r2SCAN+rVV10 gives Ti$_8$C$_3$N$_4$ (space group P4$_3$32) a total magnetic moment of 0.00 μB per formula unit. r2SCAN+rVV10 predicts that LaZnAl (space group Imma) has a total magnetic moment of 0.00 μB per formula unit. N12 gives VNi (space group Pmma) a total magnetic moment of 0.00 μB per formula unit. PBE gives NaCl-type holmium monobismuthide (remark: not the ground state) a total magnetic moment of 3.73 μB per formula unit.